YNi₂Al₃ (space group #191) | DFT-r2SCAN | real part of the dielectric function at 633 nm 3.2 | absorptive part ε_2 of the complex permittivity for 633 nm light 14
Pt₂P (space group #36) | DFT-r2SCAN | real part of the dielectric function at 633 nm 2.5 | absorptive part ε_2 of the complex permittivity for 633 nm light 25
Y₂Zn₂Ga (space group #12) | DFT-r2SCAN | real part of the dielectric function at 633 nm -4.3 | absorptive part ε_2 of the complex permittivity for 633 nm light 15
Cs₂PbAs₂S₆ (space group #164) | r2SCAN+rVV10 | real part of the dielectric function at 633 nm 4.7 | absorptive part ε_2 of the complex permittivity for 633 nm light 4.3
Ti5Sn3S (space group P63/mcm) | DFT-r2SCAN | real part of the dielectric function at 633 nm 2.1 | absorptive part ε_2 of the complex permittivity for 633 nm light 19
ScZrFeCu (space group #216) | DFT-r2SCAN | real part of the dielectric function at 633 nm -4.3 | absorptive part ε_2 of the complex permittivity for 633 nm light 15
ordered HfGa₁.₅Al₀.₅ (space group #65) | DFT-r2SCAN | real part of the dielectric function at 633 nm 4.3 | absorptive part ε_2 of the complex permittivity for 633 nm light 23
BaCd (space group #221) | DFT-r2SCAN | real part of the dielectric function at 633 nm -2.1 | absorptive part ε_2 of the complex permittivity for 633 nm light 13
Pd₅AuAs₂ (space group #71) | DFT-r2SCAN | real part of the dielectric function at 633 nm -8.1 | absorptive part ε_2 of the complex permittivity for 633 nm light 16
Ta₂Rh₂Au (space group #127) | DFT-r2SCAN | real part of the dielectric function at 633 nm 5.4 | absorptive part ε_2 of the complex permittivity for 633 nm light 18
Zr₅Al₂Sb (space group #140) | DFT-r2SCAN | real part of the dielectric function at 633 nm 2.8 | absorptive part ε_2 of the complex permittivity for 633 nm light 16
Ba₂MgIn₂Bi₄ (space group #12) | r2SCAN+rVV10 | real part of the dielectric function at 633 nm 9.9 | absorptive part ε_2 of the complex permittivity for 633 nm light 20
NiPdZn₂ (space group #123) | DFT-r2SCAN | real part of the dielectric function at 633 nm -7.1 | absorptive part ε_2 of the complex permittivity for 633 nm light 15
Pt₂Cu₃Ga₈ (space group #65) | DFT-r2SCAN | real part of the dielectric function at 633 nm -8.9 | absorptive part ε_2 of the complex permittivity for 633 nm light 23
La3Rh4In2 (space group C2/m) | DFT-r2SCAN | real part of the dielectric function at 633 nm 1.2 | absorptive part ε_2 of the complex permittivity for 633 nm light 18
ordered Hf₁.₅Zr₀.₅Rh (space group #99) | DFT-r2SCAN | real part of the dielectric function at 633 nm 6.3 | absorptive part ε_2 of the complex permittivity for 633 nm light 25